Li2FeOsO6 (R3); r2SCAN+U; volume 9.7 Å³ per atom
RhPt$_5$Ni$_4$ (No. 123); DFT-PBEsol; lowest optical phonon at the zone centre (negative if imaginary) 48.47 cm⁻¹
TaCr2 (Fd-3m); DFT (r2SCAN); Poisson's ratio (Hill average) 0.354; longitudinal speed of sound in a polycrystal 5.672 km/s; transverse speed of sound in a polycrystal 2.698 km/s; elastic Debye temperature 378.1 K
Sr$_2$ScO$_4$ (No. 139); DFT (r2SCAN); mean Bader basin volume (Sr) 17.3 Å³; mean Bader basin volume (Sc) 7.8 Å³; mean Bader basin volume (O) 15.7 Å³
wurtzite GaN (No. 186), defect pair of zinc incorporated on the gallium sublattice and the gallium self-interstitial (Zn$_\text{Ga}$–Ga$_\text{i}$); hybrid DFT (HSE06) (remark: Zn_Ga–Ga_i(+2) has rearranged away from the named sites; shallow levels aren't counted); highest stable charge 2 e
CaP (No. 189), phosphorus-site vacancy (V$_\text{P}$), Wyck. 4h, x/a = 1/3, y/b = 2/3, z/c = 0.2, growth limit with the lowest defect E$_f$; r2SCAN with HSE06 band edges (remark: further charges may be stable); formation energy with Fermi level in mid gap 0.79 eV
Au2TaF3 (C2/m); DFT (r2SCAN); density 10.94 g/cm³; energy above competing phases 115 meV/atom; cohesive energy 4.89 eV/atom; states at Fermi level 0.33 per eV per atom
PbThMo$_{10}$Re$_2$Se$_4$S$_{12}$ (No. 2); hybrid DFT (HSE06); computed least direct gap 1.48 eV
Hf$_3$Rh$_2$Pd (No. 65); DFT (r2SCAN); plasma frequency 5.56 eV; rms Fermi velocity 4.89 ×10⁵ m/s; resistivity times mean free path 8.22 ×10⁻¹⁶ Ω m²; lowest plasma frequency 5.06 eV; highest plasma frequency 5.87 eV; resistivity times mean free path along best axis 7.36 ×10⁻¹⁶ Ω m²
Cs2Sr2USe6 (C2/m); r2SCAN+rVV10; energy above hull 68 meV/atom; cohesive energy 4.22 eV/atom; density 4.70 g/cm³; formation energy with spin-orbit coupling -1.721 eV/atom
Zn$_4$Cu$_3$ (No. 139), +3% [110] uniaxial strain, lateral dimensions fixed; DFT (r2SCAN); density of states within about 0.2 eV of the Fermi level 0.219 states/eV per atom; energy relative to the unstrained cell 7.904 meV/atom; uniaxial stress, positive in tension 6.321 GPa
NOBrF$_4$ (No. 108), pressurized to 3 GPa; PET-OMAD-S+D3(BJ) (machine-learned potential) (remark: without LO-TO splitting); top optical phonon 2240 cm⁻¹
C$_6$H$_{14}$N$_8$O$_4$S$_2$ (No. 15); r2SCAN+rVV10 shifted to the HSE06 gap; refractive index at long wavelengths 1.75; electronic permittivity 3.06; refractive index at 589 nm 1.79; birefringence at long wavelengths 0.368; birefringence at 589 nm 0.407; Abbe number 27
YMo$_2$Al$_4$ (No. 139); DFT-PBEsol; elastic constant C33 305.7 GPa; elastic constant C44 78.18 GPa; Poisson's ratio (Hill average) 0.235; longitudinal speed of sound in a polycrystal 6.904 km/s; transverse speed of sound in a polycrystal 4.062 km/s; elastic Debye temperature 521.9 K
CaZn(TeO$_3$)$_2$ (No. 15); r2SCAN+rVV10; energy of formation -1.71 eV per atom
Tl$_4$HfTe$_4$ (No. 148); r2SCAN+rVV10; gap slope with pressure -85.0 meV/GPa; computed gap slope with log volume 2.34 eV; hydrostatic bulk modulus 27.6 GPa
LaY$_3$Pd$_{12}$ (No. 123); DFT (r2SCAN); plasma frequency 4.23 eV; rms Fermi velocity 6.79 ×10⁵ m/s; resistivity times mean free path 19.2 ×10⁻¹⁶ Ω m²; lowest plasma frequency 4.17 eV; highest plasma frequency 4.26 eV; resistivity times mean free path along best axis 18.1 ×10⁻¹⁶ Ω m²
Li$_2$ScIrO$_6$ (No. 14); DFT (r2SCAN); plasma frequency 1.08 eV; rms Fermi velocity 1.46 ×10⁵ m/s; resistivity times mean free path 70.1 ×10⁻¹⁶ Ω m²; lowest plasma frequency 0.68 eV; highest plasma frequency 1.31 eV; resistivity times mean free path along best axis 50.1 ×10⁻¹⁶ Ω m²
Sr2RuRhFe2Si4 (C222); r2SCAN+rVV10; energy of formation -0.51 eV per atom
TiIrGa$_5$ (No. 123); DFT (r2SCAN); net moment 0.00 μB per atom
GdAgGe (No. 189); B3LYP; energy of formation -0.64 eV per atom
Sc$_5$S$_6$ (001) (No. 12), top layer a half-occupied layer of Sc, then 3 S; DFT (r2SCAN); surface energy 1.18 J/m²
LiInNb$_3$Cl$_9$ (No. 2); r2SCAN shifted to the HSE06 gap; refractive index at 589 nm (at 4° from c) 2.09; refractive index at 589 nm (at 43° from b) 2.13; refractive index at 589 nm (at 20° from a) 2.15
zinc-blende ZnS, fluorine incorporated on the sulfur sublattice (F$_\text{S}$); hybrid DFT (HSE06); transition level above valence band (+1/-1) 2.66 eV; transition level below conduction band (+1/-1) 0.71 eV
NaCuSnO$_3$ (No. 62); DFT (r2SCAN); nearest neighbours (Cu–O) 1.83 Å; nearest neighbours (Sn–O) 1.97 Å; nearest neighbours (Na–O) 2.25 Å
double perovskite Ca$_3$TeO$_6$; Meep, on r2SCAN+rVV10 with the gap of HSE06; efficiency of a flat lens's zone at 532 nm 18.3 %
Ga$_4$NbO$_8$ (No. 12); DFT (r2SCAN) (remark: without LO-TO splitting); top optical phonon 804 cm⁻¹
H4MgCdO4 (P1); MACE-MPA-0 (machine-learned potential); shear modulus (Hill average) 23.62 GPa; Young's modulus (Hill average) 63.07 GPa; highest zone-centre vibration of the computed cell 3666 cm⁻¹; energy of mixing from H2CdO2 and H2MgO2 in the Cm structure 12.44 meV/atom; Poisson's ratio (Hill average) 0.335; longitudinal speed of sound in a polycrystal 5.105 km/s
La$_2$Pd$_6$Sn (No. 164); PET-OMAD-S (machine-learned potential); lowest optical phonon at the zone centre (negative if imaginary) 68.97 cm⁻¹
Hf$_4$PN$_3$ (No. 194); DFT (r2SCAN); electrons per atom (filled shells, Hf 5d) 2.6; band centre from the Fermi level (filled shells, Hf 5d) -4.23 eV; electrons per atom (filled shells, P 3p) 3.7; band centre from the Fermi level (filled shells, P 3p) -3.85 eV; electrons per atom (filled shells, N 2p) 4.1; band centre from the Fermi level (filled shells, N 2p) -5.85 eV
TlGdAgTe3 (Cmcm); r2SCAN+rVV10; states at the Fermi level 0.51 per eV per atom
BiIn$_2$S$_4$ (No. 126); r2SCAN+rVV10 (remark: without LO-TO splitting); top optical phonon 355 cm⁻¹